First-principles data

| compound | space group | system | functional | result |
|---|---|---|---|---|
| trigonal BiPdBaO₆ | P312 | keeping the BaPdSbO₆ lattice | SevenNet-0 (machine-learned potential) | lowest zone-center optical phonon frequency (negative if imaginary) 79.96 cm^-1 |
| trigonal TiHf₃Se₅Te₃ | P3m1 | pressure: 8 GPa | r2SCAN+rVV10 | lowest zone-center optical phonon frequency (negative if imaginary) 26.98 cm^-1 |
| monoclinic Zn₂Hg₂Se₃Te | Cm | - | PET-MAD-S 1.6 (machine-learned potential) | lowest zone-center optical phonon frequency (negative if imaginary) 20.68 cm^-1 |
| Pd12AuSn3 | P4/mmm | - | MACE-MPA-0 (machine-learned potential) | lowest zone-center optical phonon frequency (negative if imaginary) 46.12 cm^-1 |
| GaAlN2 | R-3m | +2.4% uniaxial strain along [11-20] | r2SCAN | lowest zone-center optical phonon frequency (negative if imaginary) 176.0 cm^-1; direction-averaged lattice contribution to the thermal conductivity at 300 K 16.02 W/mK; c-axis component of the lattice thermal conductivity tensor at 300 K 16.50 W/mK; average κ_L at 300 K (isotopically pure) 16.13 W/mK |
| tetragonal AuB | I4/mmm | - | r2SCAN | lowest zone-center optical phonon frequency (negative if imaginary) 80.14 cm^-1; phonon-limited in-plane resistivity ρ_ab at 300 K 12.28 micro-ohm cm; ρ_c (phonon-limited, 300 K) 25.99 micro-ohm cm; total EPC strength λ 0.616; electron mean free path at 300 K 7.645 nm |
| Ga3AlN3As | Pm | -2.4% biaxial strain in the (001) plane | PBEsol | lowest zone-center optical phonon frequency (negative if imaginary) 59.22 cm^-1 |
| 1T-PdSe₂ | - | pressure: 2 GPa | rVV10 | lowest zone-center optical phonon frequency (negative if imaginary) 101.2 cm^-1 |